Simulation summary

Task: estimate the PET-OMat-S (machine-learned potential) result for La6InAgZn4 (space group I4/mmm).
Answer: mean atomic volume 28 A^3/atom

Task: estimate the r2SCAN result for Lu7Pd2Te2 (space group Imm2).
Answer: elastic tensor component C11 111 GPa, elastic tensor component C12 54.6 GPa, elastic tensor component C13 49.7 GPa, elastic tensor component C22 122 GPa, elastic tensor component C23 50.3 GPa and elastic tensor component C33 95.5 GPa

Q: What does PET-OMat-S (machine-learned potential) give for Ag2ZnSiTe4 (space group I-4)?
A: The stiffness matrix element C44 is 21.88 GPa, the Poisson's ratio (Hill) is 0.330, the polycrystalline P-wave velocity is 3.356 km/s, the aggregate shear-wave velocity VS is 1.691 km/s and the θD from the mean sound velocity is 180.2 K.

Q: What does r2SCAN give for RbCaP3O9 (space group P-6c2)?
A: The average partial charge on rubidium by Bader partitioning is 0.91 e, the average partial charge on calcium by Bader partitioning is 1.69 e, the average partial charge on phosphorus by Bader partitioning is 3.88 e and the average partial charge on oxygen by Bader partitioning is -1.58 e.